Simulation summary

Formula	Space group	Functional	Result
hcp Y	P63/mmc	MEAM (force field)	volume of the unit cell 66.35 Å³; number of atoms in the cell 2; volume per atom 33.17 Å³
ZnMg5O6	P31m	PET-MAD-S 1.6 (machine-learned potential)	volume of the unit cell 141.5 Å³; number of atoms in the cell 12
CuAu-ordered GaInSb2	-	DFT-PBE	volume of the unit cell 134.2 Å³; number of atoms in the cell 4; volume per atom 33.55 Å³
In5AgAu3	I-4m2	MS2	volume of the unit cell (18 atoms) 403.4 Å³
cristobalite-type BAsO4	I-4	revPBE	volume of the unit cell 149.0 Å³; number of atoms in the cell 12
fcc Ni	-	MEAM (force field)	volume of the unit cell (4 atoms) 43.67 Å³
CoScBC	Pmm2	DFT-PBEsol	volume of the unit cell (Z = 6) 256.7 Å³
MgYZn2Hg	I-4m2	HSEsol	volume of the unit cell 200.7 Å³; number of atoms in the cell 10; volume per atom 20.07 Å³
CuPt-ordered In2AsSb	-	DFT-PBE	volume of the unit cell (hexagonal axes) 400.2 Å³; number of formula units Z 3
half-Heusler CoTiSb	F-43m	DFT (r2SCAN)	volume of the unit cell 200.5 Å³; number of atoms in the cell 12
Fe2O4H	P1	r2SCAN+U	volume of the unit cell (Z = 4) 310.5 Å³
OsCrSr2O6	Pmma	r2SCAN+U	volume of the unit cell 238.6 Å³; number of formula units Z 2; volume per atom 11.93 Å³
Bi4Ga4HgSe	R3m	PET-MAD-S 1.6 (machine-learned potential)	volume of the unit cell (hexagonal axes, Z = 3) 951.2 Å³; volume per atom 31.71 Å³
SnAlZn3Pt3	Amm2	DFT-PBE	volume of the unit cell 255.8 Å³; number of formula units Z 2
Cd3BeSe4	I-42m	DFT-PBEsol	volume of the unit cell (16 atoms) 395.7 Å³
zinc-blende GaN	F-43m	PET-OMat-S (machine-learned potential)	volume of the unit cell (8 atoms) 94.05 Å³